First-principles data

hexagonal Sn3Zr5N in P6_3/mcm; DFT (r2SCAN); permittivity at 633 nm (ε1) 5.6; permittivity at 633 nm (ε2) 18
La5PdIn2 in Pbam; DFT (r2SCAN); permittivity at 633 nm (ε1) -3.9; permittivity at 633 nm (ε2) 17
orthorhombic Sn7Rh2Y3 in Cmmm; DFT (r2SCAN); permittivity at 633 nm (ε1) 0.10; permittivity at 633 nm (ε2) 23
tetragonal SnY2Ge2 in P4/mbm; DFT (r2SCAN); permittivity at 633 nm (ε1) -7.6; permittivity at 633 nm (ε2) 20
LaMg2AgAu4 in R-3m; DFT (r2SCAN); permittivity at 633 nm (ε1) -14; permittivity at 633 nm (ε2) 24
monoclinic Ga4Pt2Ba3 in C2/m; DFT (r2SCAN); permittivity at 633 nm (ε1) -3.7; permittivity at 633 nm (ε2) 14
MgAg6Zn8 in R-3; DFT (r2SCAN); permittivity at 633 nm (ε1) -22; permittivity at 633 nm (ε2) 16
tetragonal CuZr2Sc in P4mm; DFT (r2SCAN); permittivity at 633 nm (ε1) -5.5; permittivity at 633 nm (ε2) 19
tetragonal Sc4AsSe3 in I4/mmm; DFT (r2SCAN); permittivity at 633 nm (ε1) 0.29; permittivity at 633 nm (ε2) 2.4
ScNiIrGa in I-4m2; DFT (r2SCAN); permittivity at 633 nm (ε1) -0.29; permittivity at 633 nm (ε2) 16
ZrTi2AuN in P4/mmm; DFT (r2SCAN); permittivity at 633 nm (ε1) 1.7; permittivity at 633 nm (ε2) 22
Ta3W3B4 in Amm2; DFT (r2SCAN); permittivity at 633 nm (ε1) 2.6; permittivity at 633 nm (ε2) 24
La3Pd2Al9 in Immm; DFT (r2SCAN); permittivity at 633 nm (ε1) -2.6; permittivity at 633 nm (ε2) 30
TiNb5Sb2 in P-4m2; DFT (r2SCAN); permittivity at 633 nm (ε1) 3.6; permittivity at 633 nm (ε2) 27
Mg2Ir2Zn in P4/mbm; DFT (r2SCAN); permittivity at 633 nm (ε1) 6.4; permittivity at 633 nm (ε2) 29
tetragonal Al3Ag4MgCa2 in P-4m2; DFT (r2SCAN); permittivity at 633 nm (ε1) -16; permittivity at 633 nm (ε2) 10